First-principles data

## boron monoselenide (BSe), two-dimensional crystal, bilayer, parallel stacking, Se over Se
PET-OMAD-S+D3(BJ) (machine-learned potential) results
interlayer binding energy of the bilayer: 0.376 J m-2